Q: What does r2SCAN give for Zn6Ir2RhMg (Cmmm, orthorhombic)?
A: The unit-cell volume (20 atoms) is 277.4 Å³ and the volume per atom is 13.87 Å³.

Task: estimate the r2SCAN+rVV10 result for CoMn2S5O (Cm, monoclinic).
Answer: volume of the unit cell (18 atoms) 302.3 Å³ and volume per atom 16.79 Å³

Task: estimate the PBEsol result for ordered InP0.5As0.5 (Cm, monoclinic).
Answer: volume of the unit cell 642.4 Å³ and number of atoms in the cell 24

Q: What does HSE06 give for Fe3Y2LaSi6 (C2/m, monoclinic)?
A: The unit cell volume is 398.8 Å³ and the number of formula units Z is 2.